When La5In2Ge [Pbam, #55] is calculated with r²SCAN, the imaginary part of the dielectric constant due to interband transitions at 0.5 eV is 61, the imaginary part of the dielectric constant due to interband transitions at 0.75 eV is 45, the imaginary part of the dielectric constant due to interband transitions at 1 eV is 42, the imaginary part of the dielectric constant due to interband transitions at 1.25 eV is 31, the imaginary part of the dielectric constant due to interband transitions at 1.5 eV is 26 and the imaginary part of the dielectric constant due to interband transitions at 2 eV is 21.
We ran HSE06 + spin-orbit coupling on electron transport in Mg(IO3)2 [P2_1, #4] and found that its Seebeck coefficient α for a doping density of 1e+18/cm³ at 900 K is -751 μV/K, its Seebeck coefficient α for a doping density of 1e+19/cm³ at 900 K is -552 μV/K, its Seebeck coefficient α for a doping density of 1e+20/cm³ at 900 K is -354 μV/K and its Seebeck coefficient α for a doping density of 1e+21/cm³ at 900 K is -161 μV/K.
We ran LDA on AlGeP [Cm, #8] and found that its volume per atom is 21 Å3/atom.
When Sr2CaP4 [Fdd2, #43] is calculated with r²SCAN (remark: signs depend on the cell's orientation), the frequency-doubling coefficient d31 is -19.7 pm/V, the frequency-doubling coefficient d32 is 13.5 pm/V and the frequency-doubling coefficient d33 is 3.15 pm/V.